{"compound": "CaAgScF6", "space_group": "P42nm", "method": "DFT (r2SCAN)", "energy above hull [meV/atom]": 41, "cohesive energy [eV/atom]": 5.11, "density [g/cm³]": 3.68}
{"compound": "BrHg2N", "space_group": "P6_3/mmc", "method": "r2SCAN+rVV10", "energy above hull [meV/atom]": 391, "cohesive energy [eV/atom]": 1.81, "density [g/cm³]": 7.67, "formation energy with spin-orbit coupling [eV/atom]": 0.126, "experiment": "BrHg2N (phase not stated): formation enthalpy 15 kcal/mol, or 0.163 eV/atom"}
{"compound": "BiFrMgTe3", "space_group": "P2_1/m", "method": "r2SCAN+rVV10", "energy above hull [meV/atom]": 11, "density [g/cm³]": 5.70, "formation energy with spin-orbit coupling [eV/atom]": -0.784}
{"compound": "BiSb3Se6", "space_group": "P21/m", "method": "r2SCAN+rVV10", "energy above hull [meV/atom]": 23, "cohesive energy [eV/atom]": 3.02, "density [g/cm³]": 6.13, "formation energy with spin-orbit coupling [eV/atom]": -0.271}
{"compound": "Cl2INbO", "space_group": "C2", "method": "r2SCAN+rVV10", "energy above hull [meV/atom]": 3, "cohesive energy [eV/atom]": 4.46, "density [g/cm³]": 3.91, "formation energy with spin-orbit coupling [eV/atom]": -1.718}
{"compound": "F8KLi2Pb", "space_group": "P-1", "method": "DFT (r2SCAN)", "energy above hull [meV/atom]": 52, "cohesive energy [eV/atom]": 3.61, "density [g/cm³]": 3.99, "formation energy with spin-orbit coupling [eV/atom]": -2.427}
{"compound": "Sr2AcUS6", "space_group": "P21/c", "method": "r2SCAN+rVV10", "energy above hull [meV/atom]": 59, "cohesive energy [eV/atom]": 5.37, "density [g/cm³]": 4.99, "formation energy with spin-orbit coupling [eV/atom]": -2.164}
{"compound": "Ca2NiPaO6", "space_group": "C2/m", "method": "r2SCAN+U", "energy above hull [meV/atom]": 118, "density [g/cm³]": 6.02, "formation energy with spin-orbit coupling [eV/atom]": -2.945}
{"compound": "Cs4F12Mn2Pd", "space_group": "I4_1/amd", "method": "r2SCAN+U", "energy above hull [meV/atom]": 25, "density [g/cm³]": 4.60}
{"compound": "GaRhS3", "space_group": "Pnma", "method": "DFT (r2SCAN)", "energy above hull [meV/atom]": 0.0, "cohesive energy [eV/atom]": 4.15, "density [g/cm³]": 4.27}
{"compound": "C12H21N2NaS", "space_group": "P-1", "method": "r2SCAN+rVV10", "energy above hull [meV/atom]": 129, "cohesive energy [eV/atom]": 4.34, "density [g/cm³]": 1.26}
{"compound": "AlInSe2Te2Zn", "space_group": "P1", "method": "r2SCAN+rVV10", "energy above hull [meV/atom]": 53, "cohesive energy [eV/atom]": 3.31, "density [g/cm³]": 5.17, "formation energy with spin-orbit coupling [eV/atom]": -0.667}
{"compound": "HK3O8Se2", "space_group": "C2/c", "method": "DFT (r2SCAN)", "energy above hull [meV/atom]": 0.0, "cohesive energy [eV/atom]": 3.71, "density [g/cm³]": 3.11}
{"compound": "jarosite-type H6NaO14S2V3", "method": "r2SCAN+U", "energy above hull [meV/atom]": 0.0, "density [g/cm³]": 3.03}
{"compound": "Na3Ca3AlAs4", "space_group": "P63mc", "method": "r2SCAN+rVV10", "energy above hull [meV/atom]": 0.0, "cohesive energy [eV/atom]": 3.41, "density [g/cm³]": 3.15}
{"compound": "AsOsSb", "space_group": "Pmn2_1", "method": "DFT (r2SCAN)", "energy above hull [meV/atom]": 22, "cohesive energy [eV/atom]": 4.66, "density [g/cm³]": 11.09, "formation energy with spin-orbit coupling [eV/atom]": -0.137}
{"compound": "CsI5Ra2", "space_group": "Immm", "method": "r2SCAN+rVV10", "energy above hull [meV/atom]": 65, "cohesive energy [eV/atom]": 3.36, "density [g/cm³]": 4.97, "formation energy with spin-orbit coupling [eV/atom]": -1.918}
{"compound": "C13H11Cl2N3O3", "space_group": "P2_1", "method": "r2SCAN+rVV10", "energy above hull [meV/atom]": 311, "cohesive energy [eV/atom]": 4.95, "density [g/cm³]": 1.68}
{"compound": "BiFMoO4", "space_group": "P2_1/c", "method": "DFT (r2SCAN)", "energy above hull [meV/atom]": 0.0, "cohesive energy [eV/atom]": 4.93, "density [g/cm³]": 6.07, "formation energy with spin-orbit coupling [eV/atom]": -1.967}
{"compound": "Na2PbNpF8", "space_group": "Pmmm", "method": "DFT (r2SCAN)", "energy above hull [meV/atom]": 26, "cohesive energy [eV/atom]": 4.68, "density [g/cm³]": 5.98, "formation energy with spin-orbit coupling [eV/atom]": -3.284}
{"compound": "NbO6PbU", "space_group": "P-31c", "method": "r2SCAN+U", "energy above hull [meV/atom]": 49, "density [g/cm³]": 7.48}
{"compound": "Cr3NaSe3", "space_group": "P6_3/m", "method": "DFT (r2SCAN)", "energy above hull [meV/atom]": 78, "cohesive energy [eV/atom]": 3.49, "density [g/cm³]": 4.74}
{"compound": "Hg3O2F2", "space_group": "P21/c", "method": "DFT (r2SCAN)", "energy above hull [meV/atom]": 30, "cohesive energy [eV/atom]": 2.17, "density [g/cm³]": 9.81, "formation energy with spin-orbit coupling [eV/atom]": -0.900}
{"compound": "AlNiS7Y3", "space_group": "P6_3", "method": "DFT (r2SCAN)", "energy above hull [meV/atom]": 4, "cohesive energy [eV/atom]": 5.29, "density [g/cm³]": 3.92}